Computed values

formula & symmetry & method & net moment [μB per formula unit] \\
\hline
GeMoO4 & I4_1md & hybrid DFT (HSE06) & 2.00 \\